AMSET (r2SCAN's bands fitted to HSE06's, with spin-orbit coupling) run on hexagonal LiH in P6_3/mmc, temperature: 600, bands: hse06, carriers: holes, doping: 20 finished: μh (AMSET, 600 K) = 13 cm²/Vs, AMSET-calculated p-type mobility at 600 K along the axis with the second-highest mobility = 8 cm²/Vs, Fröhlich scattering rate for holes in the pristine material at 600 K = 90.5 per ps, mobility with 10²⁰ holes per cm³ at 600 K by AMSET = 13 cm²/(V s), conductivity with 10²⁰ holes per cm³ at 600 K by AMSET = 210 S/cm, Seebeck coefficient with 10²⁰ holes per cm³ at 600 K by AMSET = 303 μV/K